| Compound | Symmetry | measured | Functional | Density [g/cm3] | E_hull (compound itself excluded from the hull) [meV per atom] | Cohesive energy of the solid [eV atom⁻¹] |
|---|---|---|---|---|---|---|
| NaMnSb | P4/nmm | density = 4.39 g/cm³ (Cu2Sb type, measured density) | r²SCAN+rVV10 | 4.56 | -134 | 2.96 |